Computed values

| crystal | space group | functional | remark | result |
|---|---|---|---|---|
| Ga₉Ru₄MnHo₂ | #139 | PBE | - | unit-cell volume (32 atoms) 511.0 Å³ |
| FeNi | #221 | PBE | - | unit-cell volume (2 atoms) 23.38 Å³ |
| NbTaO₅ | #63 | PBEsol | doubtful: this method may have relaxed the cell to another structure than the given one | unit-cell volume (Z = 4) 524.2 Å³ |
| K2FeFCl4 | P4/mmm | r²SCAN | not the ground state | unit-cell volume (8 atoms) 203.8 Å³ |
| Al₃GaInSb₅ | #8 | r²SCAN | - | unit-cell volume 609.1 Å³; number of formula units Z 2 |
| PbCuHf₂ | #129 | r²SCAN+rVV10 | - | unit-cell volume (8 atoms) 167.7 Å³ |
| Cs4H4TeSSe2 | Cm | SevenNet-0+D3(BJ) (machine-learned potential) | - | unit-cell volume 772.2 Å³; number of formula units Z 2 |
| CuLi₃ | #221 | PBEsol | - | unit-cell volume 58.92 Å³; number of formula units Z 1; volume per atom 14.73 Å³ |
| Pt₄S₂Se₃Te₃ | #156 | r²SCAN+D3(BJ) | - | unit-cell volume (12 atoms) 260.5 Å³ |
| LiNa₂ | #164 | PET-MAD-S 1.6 (machine-learned potential) | - | unit-cell volume (Z = 2) 195.3 Å³; volume per atom 32.55 Å³ |
| ZrGe₂C₃ | #44 | r²SCAN | - | unit-cell volume 161.4 Å³; number of formula units Z 2 |
| InCuNi₂ | #225 | LDA | - | unit-cell volume 198.2 Å³; number of formula units Z 4 |
| ordered Zr₀.₅Ti₀.₅Si₂ | #11 | PBE | - | unit-cell volume (12 atoms) 187.1 Å³ |
| AlGaN₂ | #160 | HSE06+D3 | - | unit-cell volume (hexagonal axes) 127.7 Å³; number of formula units Z 3 |
| RuTa₃CN₃ | #6 | HSE06 | - | unit-cell volume (Z = 1) 86.02 Å³ |
| Ge₃Se₇ | #2 | r²SCAN+rVV10 | - | unit-cell volume 581.8 Å³; number of formula units Z 2; volume per atom 29.09 Å³ |